Calculated properties

crystal; space group; functional; remark; result
AlGaSiO5; Cmc21; r²SCAN; -; volume of the unit cell (32 atoms) 307.4 Å³
copper(I) bromide-IV; P4/nmm; r²SCAN+D4; -; "cell volume V 86.48 Å³; number of formula units Z 2"
olivine lithium nickel phosphate; -; PBE0; -; conventional cell volume (28 atoms) 275.2 Å³
ScPdSb2; P4/nmm; SevenNet-l3i5 (machine-learned potential); -; unit cell volume (Z = 2) 176.9 Å³
SnGe3C2; P3m1; PBEsol; -; "unit cell volume 101.3 Å³; number of atoms in the cell 6"
Hf2Ge2SeS; P4mm; PET-OMAD-S (machine-learned potential); -; cell volume V (6 atoms) 105.8 Å³
TiMo3; Immm; PBEsol; -; conventional cell volume (8 atoms) 122.1 Å³
In5PAs4; Cm; GFN1-xTB (tight binding); -; "unit cell volume 555.1 Å³; number of atoms in the cell 20"
beta-Ga2O3; C2/m; PET-OMAD-S (machine-learned potential); -; "volume of the unit cell (20 atoms) 211.5 Å³; volume per atom 10.58 Å³"
Sc2CHF; R-3m; r²SCAN+rVV10; -; "cell volume (hexagonal axes) 355.2 Å³; number of formula units Z 6"
L12 TiPt3; Pm-3m; PBE; -; "cell volume 61.52 Å³; number of formula units Z 1"
In3AlSbPAs2; Cm; r²SCAN; -; unit cell volume (16 atoms) 444.6 Å³
PbSi3C2Ge2; P3m1; GFN1-xTB (tight binding); -; "cell volume 135.9 Å³; number of formula units Z 1"
Eu2InSbO7; Imma; r²SCAN; -; unit cell volume (44 atoms) 584.3 Å³
MnBiS2; C2/m; HSE06; doubtful; "cell volume (8 atoms) 180.4 Å³; volume per atom 22.55 Å³"
BaTm2CuO5; Pnma; HSE06; -; "conventional cell volume 473.4 Å³; number of formula units Z 4; volume per atom 13.15 Å³"
Ag4ZnGa5; C2/m; r²SCAN; -; volume of the unit cell (Z = 2) 353.2 Å³
MgHgTe2; I-42d; PBEsol+D3(BJ); -; "cell volume 530.4 Å³; number of formula units Z 4; volume per atom 33.15 Å³"
Ta3Al; Cmcm; rSCAN; -; "unit cell volume (Z = 4) 277.5 Å³; volume per atom 17.34 Å³"
TiMoN2; P63/mmc; r²SCAN; -; unit cell volume (8 atoms) 78.83 Å³
Li2MgCr2O8; P-3; r²SCAN; -; "unit cell volume 162.0 Å³; number of formula units Z 1"
Nb6GeTe; Pm-3; r²SCAN; -; "unit cell volume 141.4 Å³; number of formula units Z 1"
AgRh4Ti5; P4/mmm; r²SCAN+rVV10; -; "volume of the unit cell (10 atoms) 150.5 Å³; volume per atom 15.05 Å³"
CaPbTi2O6; Pmc21; PBEsol; -; "conventional cell volume 233.6 Å³; number of formula units Z 2"
Ag2Ga3Sn3; C222; HSEsol; doubtful: it relaxed to a cell whose proportions differ from the given one's by over 8%; conventional cell volume (16 atoms) 332.7 Å³
CaLuO(BO3); Pnma; r²SCAN+rVV10; -; "unit cell volume 341.3 Å³; number of formula units Z 4; volume per atom 12.19 Å³"
Zr3Ti2Si3; P63/mcm; revTPSS; -; "conventional cell volume 275.3 Å³; number of atoms in the cell 16"
Hf5Te4; I4/m; r²SCAN; -; "unit cell volume 436.0 Å³; number of atoms in the cell 18"
YZrMn17; P1; r²SCAN; -; "unit-cell volume 301.3 Å³; number of formula units Z 1; volume per atom 15.86 Å³"
NbWSSe3; P3m1; r²SCAN+D3(BJ); -; unit cell volume (6 atoms) 123.7 Å³
W3VS4Se4; P-6m2; PBE+D3(BJ); -; unit cell volume (12 atoms) 219.7 Å³
GaIn4P4As; R3m; SevenNet-0 (machine-learned potential); -; "volume of the unit cell (hexagonal axes) 775.8 Å³; number of atoms in the cell 30; volume per atom 25.86 Å³"